Simulation summary

[BEEF-vdW] Au3Li (P4/mmm), on the lattice of Au3Zn: lowest Γ-point phonon frequency excluding acoustic modes (imaginary reported as negative) = 52.26 cm^-1
[PBEsol] SrMgO2 (strontium magnesium oxide) (#63): hole conductivity effective mass (directional harmonic mean) = 1.149 m₀
[r2SCAN] MgCuSi2As4 (#82): asymmetry parameter of the electric field gradient at As = 0.87, absolute value of the nuclear quadrupole coupling constant of arsenic = 109 MHz, highest pure quadrupole resonance frequency of arsenic = 60.8 MHz
[r2SCAN+rVV10 shifted to the HSE06 gap] Cs3RbOCl2 (Immm): calculated blueshift of the absorption onset from the bandgap = 1.71 eV, direct absorption onset at α = 10 μm⁻¹ = 6.14 eV, direct contribution to the absorption coefficient at 589 nm = 0.083 per μm, η_max of an ideal 0.5 μm thick solar cell (direct transitions only) = 5.4 %